Calculated properties

[DFT (r2SCAN)] CrPt9Sn2 [No. 123]: absolute value of the spin moment μS at the Cr site (SOC included) = 3.20 μ_B, total spin mag. moment incl. SO coupling = 3.31 μB per formula unit
[r²SCAN+rVV10] Sc2Au2Tl [P4/mbm]: formation energy per atom = -0.7 eV/atom
[r²SCAN+rVV10] C10H16N2O8 [No. 2]: formation energy per atom = -0.6 eV/atom
[SevenNet-0 (machine-learned potential)] Al2Cu2GaNiTi3 [No. 38] (remark: doubtful: it relaxed to a cell whose proportions differ from the given one's by over 8%): frequency of the lowest Γ-point optical mode (negative values denote imaginary frequencies) = 89.61 cm⁻¹
[DFT (r2SCAN)] Y3Zn2Al2Si4 [P63/mmc], (0001) surface: E_vac − EF = 4.2 eV
[DFT (r2SCAN)] IrLa2Zn7 [No. 115]: R at λ = 450 nm = 56 %, R at λ = 550 nm = 58 %, R at λ = 633 nm = 62 %, R at λ = 650 nm = 63 %
[DFT (r2SCAN)] CRe2Si2Th2 [No. 12]: ⟨ε2^inter⟩ (800–2500 nm) = 23
[r²SCAN+rVV10] ferroelectric orthorhombic HfO2(110) on top of cubic CuI(110): interface separation energy = 0.65 J/m², shortest distance across the interface = 1.87 Å, interface dipole Δ = -1.19 eV